Crystal & Space group & Case & Functional & Result & expt. \\
\hline
antiperovskite Sc$_3$BPb & - & - & PBEsol & lowest optical-branch frequency at the BZ center (negative for an imaginary mode) 110.2 cm^-1; isotropically averaged linear thermal expansion coefficient (TEC) at 300 K 9.288 ppm/°C; Grüneisen constant γ at 300 K 1.301; isobaric heat capacity C$_p$ at T = 300 K 110.00 J/(mol K); entropy (298.15 K) 145.75 J/(mol K) & - \\
A15 trichromium silicide (Cr3Si) & - & - & PET-OMAD-S (machine-learned potential) & lowest optical-branch frequency at the BZ center (negative for an imaginary mode) 216.0 cm^-1; isotropically averaged linear thermal expansion coefficient (TEC) at 300 K 6.720 ppm/°C; Grüneisen constant γ at 300 K 1.565; isobaric heat capacity C$_p$ at T = 300 K 85.20 J/(mol K); entropy (298.15 K) 78.20 J/(mol K) & linear thermal expansion coefficient = 10.5 10⁻⁶/K (A15), heat capacity = 19.3 cal/(mol K) (298 K), standard entropy = 86.3 J/(mol K) (298 K) \\
trigonal InB$_2$N$_3$ & P3m1 & - & PBEsol & lowest optical-branch frequency at the BZ center (negative for an imaginary mode) 140.8 cm^-1; isotropically averaged linear thermal expansion coefficient (TEC) at 300 K 6.978 ppm/°C; linear thermal expansivity normal to the c-axis at 300 K 10.60 ppm/°C; Grüneisen constant γ at 300 K 1.680; isobaric heat capacity C$_p$ at T = 300 K 88.08 J/(mol K); entropy (298.15 K) 67.98 J/(mol K) & - \\
cubic GaAl$_3$As$_4$ & P-43m & - & PET-OMAD-S (machine-learned potential) & lowest optical-branch frequency at the BZ center (negative for an imaginary mode) 76.70 cm^-1; isotropically averaged linear thermal expansion coefficient (TEC) at 300 K 4.437 ppm/°C; Grüneisen constant γ at 300 K 0.541; isobaric heat capacity C$_p$ at T = 300 K 180.00 J/(mol K); entropy (298.15 K) 236.64 J/(mol K) & - \\
kotulskite (PdTe) & P63/mmc & - & PET-OMAD-S (machine-learned potential) & lowest optical-branch frequency at the BZ center (negative for an imaginary mode) 83.59 cm^-1; isotropically averaged linear thermal expansion coefficient (TEC) at 300 K 13.17 ppm/°C; linear thermal expansivity normal to the c-axis at 300 K 12.84 ppm/°C; CTE ∥ c at 300 K 13.83 ppm/°C; Grüneisen constant γ at 300 K 2.253; isobaric heat capacity C$_p$ at T = 300 K 49.98 J/(mol K) & heat capacity = 12.261 cal/(mol K) (298 K) \\
cubic ScAg$_2$Mg & Fm-3m & - & PBEsol & lowest optical-branch frequency at the BZ center (negative for an imaginary mode) 84.63 cm^-1; isotropically averaged linear thermal expansion coefficient (TEC) at 300 K 16.08 ppm/°C; Grüneisen constant γ at 300 K 1.842; isobaric heat capacity C$_p$ at T = 300 K 99.44 J/(mol K); entropy (298.15 K) 154.72 J/(mol K) & - \\
Cu3Au-type PdCu$_3$ & - & - & PBEsol & lowest optical-branch frequency at the BZ center (negative for an imaginary mode) 152.9 cm^-1; isotropically averaged linear thermal expansion coefficient (TEC) at 300 K 12.79 ppm/°C; Grüneisen constant γ at 300 K 2.124; isobaric heat capacity C$_p$ at T = 300 K 97.40 J/(mol K); entropy (298.15 K) 129.64 J/(mol K) & - \\
tetragonal CuAl$_3$ & P4/mmm & - & PBEsol & lowest optical-branch frequency at the BZ center (negative for an imaginary mode) 93.08 cm^-1; isotropically averaged linear thermal expansion coefficient (TEC) at 300 K 17.63 ppm/°C; linear thermal expansivity normal to the c-axis at 300 K 17.85 ppm/°C; CTE ∥ c at 300 K 17.18 ppm/°C; Grüneisen constant γ at 300 K 2.000; isobaric heat capacity C$_p$ at T = 300 K 95.04 J/(mol K) & - \\
tetragonal Zn$_4$SeTe$_3$ & P-4m2 & - & PET-OMAD-S (machine-learned potential) & lowest optical-branch frequency at the BZ center (negative for an imaginary mode) 46.71 cm^-1; isotropically averaged linear thermal expansion coefficient (TEC) at 300 K 10.56 ppm/°C; Grüneisen constant γ at 300 K 1.083; isobaric heat capacity C$_p$ at T = 300 K 193.68 J/(mol K); entropy (298.15 K) 319.84 J/(mol K) & - \\
α-beryllium oxide (BeO) & - & at 6 GPa & PBEsol & lowest optical-branch frequency at the BZ center (negative for an imaginary mode) 324.3 cm^-1; isotropically averaged linear thermal expansion coefficient (TEC) at 300 K 3.685 ppm/°C; linear thermal expansivity normal to the c-axis at 300 K 3.871 ppm/°C; CTE ∥ c at 300 K 3.313 ppm/°C; Grüneisen constant γ at 300 K 0.857; isobaric heat capacity C$_p$ at T = 300 K 25.02 J/(mol K) & BeO (P63mc) at ambient pressure: linear thermal expansion coefficient = 7.6 10⁻⁶/K (ceramic, 298 to 773 K, 97% dense), linear thermal expansion coefficient = 7.8 10⁻⁶/K (in the basal plane, 301 to 747 K), linear thermal expansion coefficient = 6.7 10⁻⁶/K (along c, 301 to 747 K), Grüneisen parameter = 1.27, heat capacity = 25.57 J/(mol K) (298 K) \\
trigonal ScAl$_2$N$_3$ & P3m1 & - & PBEsol & lowest optical-branch frequency at the BZ center (negative for an imaginary mode) 118.1 cm^-1; isotropically averaged linear thermal expansion coefficient (TEC) at 300 K 3.023 ppm/°C; linear thermal expansivity normal to the c-axis at 300 K 3.089 ppm/°C; CTE ∥ c at 300 K 2.890 ppm/°C; Grüneisen constant γ at 300 K 0.676; isobaric heat capacity C$_p$ at T = 300 K 100.20 J/(mol K) & - \\
β-lithium aluminide (LiAl) & - & - & PBEsol & lowest optical-branch frequency at the BZ center (negative for an imaginary mode) 272.5 cm^-1; isotropically averaged linear thermal expansion coefficient (TEC) at 300 K 20.52 ppm/°C; Grüneisen constant γ at 300 K 1.341; isobaric heat capacity C$_p$ at T = 300 K 44.62 J/(mol K); entropy (298.15 K) 45.62 J/(mol K) & standard entropy = 46.9 J/(mol K) (298 K) \\
A15 Ti$_3$Hg & Pm-3n & - & PET-OMAD-S (machine-learned potential) & lowest optical-branch frequency at the BZ center (negative for an imaginary mode) 93.58 cm^-1; isotropically averaged linear thermal expansion coefficient (TEC) at 300 K 9.998 ppm/°C; Grüneisen constant γ at 300 K 1.600; isobaric heat capacity C$_p$ at T = 300 K 95.08 J/(mol K); entropy (298.15 K) 126.56 J/(mol K) & - \\
cubic YAg$_2$In & Fm-3m & - & PBEsol & lowest optical-branch frequency at the BZ center (negative for an imaginary mode) 91.78 cm^-1; isotropically averaged linear thermal expansion coefficient (TEC) at 300 K 16.24 ppm/°C; Grüneisen constant γ at 300 K 2.180; isobaric heat capacity C$_p$ at T = 300 K 101.48 J/(mol K); entropy (298.15 K) 180.40 J/(mol K) & - \\
tetragonal SrZnSbF & P4/nmm & - & PBEsol & lowest optical-branch frequency at the BZ center (negative for an imaginary mode) 42.18 cm^-1; isotropically averaged linear thermal expansion coefficient (TEC) at 300 K 17.70 ppm/°C; Grüneisen constant γ at 300 K 1.409; isobaric heat capacity C$_p$ at T = 300 K 97.36 J/(mol K); entropy (298.15 K) 151.80 J/(mol K) & - \\
tetragonal LaB$_2$C$_2$ & P4/mbm & - & PBEsol & lowest optical-branch frequency at the BZ center (negative for an imaginary mode) 123.5 cm^-1; isotropically averaged linear thermal expansion coefficient (TEC) at 300 K 4.837 ppm/°C; Grüneisen constant γ at 300 K 1.075; isobaric heat capacity C$_p$ at T = 300 K 73.15 J/(mol K); entropy (298.15 K) 66.35 J/(mol K) & - \\